compound; space group; system; method; remark; result
V8Cr2Mn; C2/m; -; r2SCAN; -; N(EF) 0.88 per eV per atom
Zr3Pd3In2Al; Amm2, orthorhombic; -; r2SCAN; -; "shear modulus G 58.9 GPa; elastic modulus 154 GPa; Poisson's ratio σ 0.31; crystal density 8.30 g/cm³; K 135 GPa; A^U 0.87"
Sr6Sn2N; P-3m1, trigonal; -; r2SCAN; -; "opposite-spin valence band edge below the VBM 0.27 eV; conduction band edge splitting ΔEc between spin channels 0.07 eV"
C28H12F4N4O2S2; P-1, triclinic; under an applied pressure of 2 GPa; r2SCAN+D3(BJ); -; softest optical mode frequency at q = 0 (negative if unstable) 59.61 cm⁻¹
GaTaO4; Cmmm; -; r2SCAN; -; mean atomic volume 10.9 Å³/atom
MgZnTl2F6; Fm-3m; -; PBEsol; -; "softest optical mode frequency at q = 0 (negative if unstable) 58.26 cm⁻¹; ε∞ (isotropic average) 3.379; static refractive index n(0) averaged over directions 1.838; extraordinary minus ordinary refractive index 0.000"
Zr2IrZn; Amm2, orthorhombic; -; r2SCAN; -; "imaginary dielectric function ε2 (interband only) at 0.5 eV 104; imaginary dielectric function ε2 (interband only) at 0.75 eV 68; imaginary dielectric function ε2 (interband only) at 1 eV 42; imaginary dielectric function ε2 (interband only) at 1.25 eV 33; imaginary dielectric function ε2 (interband only) at 1.5 eV 32; imaginary dielectric function ε2 (interband only) at 2 eV 21"
LaYCo2Ge2C; Cm, monoclinic; -; r2SCAN; -; bulk modulus B0 99 GPa
Ca4ScSn3; I4/mcm; -; r2SCAN; -; DOS(EF) (with SOC) 0.19 per eV per atom
PtSiBi; R-3m, rhombohedral; -; r2SCAN+rVV10; -; DOS(EF) (with SOC) 0.32 per eV per atom
ordered MoSSe0.5Te0.5; -; 2D sheet; G0W0+BSE; -; "binding energy of the lowest zero-momentum exciton 0.491 eV; energy of the first bright exciton 1.748 eV"
Ta3CoB5; Amm2, orthorhombic; -; r2SCAN; the magnetic order is undecided; "maximum local magnetic moment 0.73 μ_B; saturation magnetization 0.00 T; abs(P(EF)) 0.00 %; FM stabilisation energy against the most favourable competing order -3 meV per magnetic atom"